crystal	case	method	remark	result	lab value
W/c-BN(110) interface	-	r2SCAN with HSE06 band edges	this method failed its lab check	Schottky barrier to the conduction band 3.18 eV; Schottky barrier to the valence band 2.60 eV	-
LaOS(110) covered by Rh(111)	-	r2SCAN+rVV10 with HSE06 band edges	this method failed a lab check: a barrier's change between two metals on one substrate	Schottky barrier to the conduction band 2.51 eV; Schottky barrier to the valence band 0.00593 eV	-
SrBi$_2$Ta$_2$O$_9$(100) covered by Pt(100)	-	r2SCAN+rVV10 with HSE06 band edges	this method failed a lab check: a barrier's change between two metals on one substrate	Schottky barrier to the conduction band 1.55 eV; Schottky barrier to the valence band 2.19 eV	Pt on SrBi2Ta2O9: Schottky barrier for electrons 0.8 eV (film, Pt/SBT/Pt capacitor, from leakage current, Schottky emission)
Fm-3m ScSb(100) on Fm-3m CrN(100)	-	r2SCAN+rVV10 with HSE06 band edges	this method failed a lab check: a barrier's change between two metals on one substrate	Schottky barrier to the conduction band 0.518 eV; Schottky barrier to the valence band 1.10 eV	-
TiPtGe(100) covered by ZrTe$_3$(001)	-	r2SCAN+rVV10 with HSE06 band edges	this method failed a lab check: a barrier's change between two metals on one substrate	Schottky barrier to the conduction band 1.00 eV; Schottky barrier to the valence band 0.504 eV	-
single-layer SnSe on a Tl(0001) electrode	-	r2SCAN+rVV10 with HSE06 band edges	this method failed a lab check: a barrier's change between two contacts, against spectra	Schottky barrier to the conduction band 0.441 eV; Schottky barrier to the valence band 1.10 eV	-
single-layer SnS on a W(111) electrode	-	r2SCAN+rVV10 with HSE06 band edges	the sheet didn't stay whole; this method failed a lab check: a barrier's change between two contacts, against spectra	Schottky barrier to the conduction band 0.75 eV; Schottky barrier to the valence band 1.388 eV	-
ZnSe(110) covered by BaAg$_2$(011)	-	r2SCAN+rVV10 with HSE06 band edges	this method failed a lab check: a barrier's change between two metals on one substrate	Schottky barrier to the conduction band 0.990 eV; Schottky barrier to the valence band 1.35 eV	-
Ba$_3$As$_2$O$_8$(0001) covered by Re(0001), lattice match 2	-	r2SCAN+rVV10 with HSE06 band edges	this method failed a lab check: a barrier's change between two metals on one substrate	Schottky barrier to the conduction band 2.06 eV; Schottky barrier to the valence band 4.21 eV	-
ScNi$_2$Ga/ZnTe(110) interface	-	r2SCAN with HSE06 band edges	this method failed its lab check	Schottky barrier to the conduction band 0.31 eV; Schottky barrier to the valence band 1.64 eV	-
RbCaF$_3$(110) covered by NbRu(101), lattice match 4	-	r2SCAN+rVV10 with HSE06 band edges	this method failed a lab check: a barrier's change between two metals on one substrate	Schottky barrier to the conduction band 2.26 eV; Schottky barrier to the valence band 6.46 eV	-
film of Mg$_2$Ta$_2$O$_7$ on GaN	-	r2SCAN with hybrid band edges	a learned potential made the glass; this method failed a lab check: barrier for electrons	conduction-edge offset (barrier for electrons) 1.67 eV	-
In(101)/HfO$_2$(110) (polar orthorhombic hafnia type) interface	-	r2SCAN+rVV10 with HSE06 band edges	-	Schottky barrier to the conduction band 2.33 eV	-
Ba$_4$As$_2$O(001) covered by Ni$_3$Se$_2$(10$\bar{1}$1)	-	r2SCAN+rVV10 with HSE06 band edges	this method failed a lab check: a barrier's change between two metals on one substrate	Schottky barrier to the conduction band 1.14 eV; Schottky barrier to the valence band -0.01 eV	-
Fm-3m LaMg3(110) on I-42d AgInTe2(110)	-	r2SCAN+rVV10 with HSE06 band edges	this method failed a lab check: a barrier's change between two metals on one substrate	Schottky barrier to the conduction band 0.0658 eV; Schottky barrier to the valence band 0.731 eV	-
PdCu$_3$/InAlAs$_2$(001) interface	-	r2SCAN with HSE06 band edges	this method failed its lab check	Schottky barrier to the conduction band 0.74 eV; Schottky barrier to the valence band 0.62 eV	-
VSn2 on AlN(000-1)	-	r2SCAN with HSE06 band edges	this method failed its lab check	Schottky barrier to the conduction band 2.11 eV; Schottky barrier to the valence band 3.49 eV	-
V$_2$AlC/c-BN(001) interface	-	r2SCAN with HSE06 band edges	this method failed its lab check	Schottky barrier to the conduction band 2.90 eV; Schottky barrier to the valence band 2.88 eV	-
NbRh3 on AlN(0001)	-	r2SCAN with HSE06 band edges	this method failed its lab check	Schottky barrier to the conduction band 3.25 eV; Schottky barrier to the valence band 2.35 eV	-
Fd-3m YRh2(111) on Fm-3m Mg2Si(111)	-	r2SCAN+rVV10 with HSE06 band edges	this method failed a lab check: a barrier's change between two metals on one substrate	Schottky barrier to the conduction band 0.08 eV; Schottky barrier to the valence band 0.46 eV	-
Gd$_2$O$_3$(110) covered by Nb(110)	-	r2SCAN+rVV10 with HSE06 band edges	this method failed a lab check: a barrier's change between two metals on one substrate; 4f levels left out	Schottky barrier to the conduction band 1.14 eV; Schottky barrier to the valence band 4.25 eV	-
N substituting for Si at the Ti$_5$Si$_3$(0001)/Si(111) interface	1.95×10¹⁴ per cm²	r²SCAN	another sort of site lies lower; a lone dopant may differ; an idealized interface; this method failed its lab check	electron barrier height 0.42 eV; Schottky barrier height to p-type material, φ$_{Bp}$ 0.36 eV	-
Zn/ZnSe(110) interface	-	r2SCAN with HSE06 band edges	this method failed a lab check: a barrier's change between two contacts on one III–V crystal; this method failed a lab check: a barrier's change between two nitrides or other such compounds on Si or Ge	Schottky barrier to the conduction band 0.70 eV; Schottky barrier to the valence band 1.59 eV	Zn on ZnSe: Schottky barrier for electrons 0.85 eV ((001) face, laterally homogeneous contact)
BaSi on Si(001)	-	r2SCAN with HSE06 band edges	-	Schottky barrier to the conduction band 0.43 eV; Schottky barrier to the valence band 0.69 eV	-
Au(001) on SnO2-ended BaSnO3(001) (cubic perovskite structure)	-	r2SCAN+rVV10 with HSE06 band edges	-	Schottky barrier to the conduction band 0.70 eV	-
Cmcm ZrSi2(010) on Cmcm Gd3NbO7(010)	-	r2SCAN+rVV10 with HSE06 band edges	this method failed a lab check: a barrier's change between two metals on one substrate; 4f levels left out	Schottky barrier to the conduction band 1.85 eV; Schottky barrier to the valence band 2.41 eV	-
ScAl3 on AlGaAs2(110)	-	r2SCAN with HSE06 band edges	this method failed its lab check	Schottky barrier to the conduction band 0.74 eV; Schottky barrier to the valence band 1.00 eV	-
SrN$_2$O$_6$(100) covered by In(110)	-	r2SCAN+rVV10 with HSE06 band edges	this method failed a lab check: a barrier's change between two metals on one substrate	Schottky barrier to the conduction band 0.665 eV; Schottky barrier to the valence band 5.12 eV	-
ScNbO$_4$(010) covered by TaC(100)	-	r2SCAN+rVV10 with HSE06 band edges	this method failed a lab check: a barrier's change between two metals on one substrate	Schottky barrier to the conduction band 0.463 eV; Schottky barrier to the valence band 4.67 eV	-
Ba/O-terminated diamond(001) interface	-	r2SCAN with HSE06 band edges	this method failed its lab check	Schottky barrier to the conduction band 3.43 eV; Schottky barrier to the valence band 1.86 eV	-
HgF$_2$(111) covered by NbSe$_2$(0001)	-	r2SCAN+rVV10 with HSE06 band edges	this method failed a lab check: a barrier's change between two metals on one substrate	Schottky barrier to the conduction band 0.303 eV; Schottky barrier to the valence band 2.18 eV	-
CsPbF$_3$(110) covered by Pt(110)	-	r2SCAN+rVV10 with HSE06 band edges	this method failed a lab check: a barrier's change between two metals on one substrate	Schottky barrier to the conduction band 2.09 eV; Schottky barrier to the valence band 0.671 eV	-